Simulation summary

Formula, Symmetry, Functional, Largest spin moment within a sphere [μB]
monoclinic CsRbMnCl4, P21/m, r2SCAN+U+rVV10, 4.28